Computed values

Within r2SCAN shifted to the HSE06 gap, tetragonal Ag4TiS5 [I4] is found to have a calculated onset above band gap of 0.17 eV, an onset of direct absorption at 10 per μm of 0.77 eV, a direct absorption at 589 nm of 29 per μm and an efficiency of an ideal solar cell 0.5 μm thick by direct absorption of 9.6 %.

Within r2SCAN shifted to the HSE06 gap, MnSc2Se2S2 [Cm] is found to have a calculated onset above band gap of 0.33 eV, an onset of direct absorption at 10 per μm of 2.69 eV, a direct absorption at 589 nm of 1.0 per μm and an efficiency of an ideal solar cell 0.5 μm thick by direct absorption of 17.9 %.

Within r2SCAN+rVV10 shifted to the HSE06 gap, VTe [P4/nmm] is found to have a calculated onset above band gap of 0.33 eV.

Within r2SCAN+rVV10 shifted to the HSE06 gap, monoclinic Sr3Nd2UAs6 [C2/m] (remark: 4f levels left out) is found to have a calculated onset above band gap of 0.05 eV, an onset of direct absorption at 10 per μm of 1.58 eV, a direct absorption at 589 nm of 40 per μm and an efficiency of an ideal solar cell 0.5 μm thick by direct absorption of 30.8 %.

Within r2SCAN shifted to the HSE06 gap, tetragonal CuHg2AlS4 [I-4] is found to have a calculated onset above band gap of 0.02 eV, an onset of direct absorption at 10 per μm of 2.67 eV, a direct absorption at 589 nm of 6.8 per μm and an efficiency of an ideal solar cell 0.5 μm thick by direct absorption of 32.5 %.

Within r2SCAN+U shifted to the HSE06 gap, trigonal SrNiIrO6 [P312] is found to have a calculated onset above band gap of 0.06 eV, an onset of direct absorption at 10 per μm of 2.31 eV, a direct absorption at 589 nm of 8.6 per μm and an efficiency of an ideal solar cell 0.5 μm thick by direct absorption of 23.9 %.

triclinic Sr5Ca3Mn3Ti5O24 [P1] was studied in r2SCAN+U shifted to the HSE06 gap, where its calculated onset above band gap equals 0.30 eV, its onset of direct absorption at 10 per μm equals 3.03 eV, its direct absorption at 589 nm equals 0.00 per μm and its efficiency of an ideal solar cell 0.5 μm thick by direct absorption equals 10.1 %.

monoclinic Rb2FePu3O12 [C2/m] was studied in r2SCAN shifted to the HSE06 gap, where its calculated onset above band gap equals 0.00 eV, its onset of direct absorption at 10 per μm equals 2.32 eV, its direct absorption at 589 nm equals 0.00 per μm and its efficiency of an ideal solar cell 0.5 μm thick by direct absorption equals 19.4 %.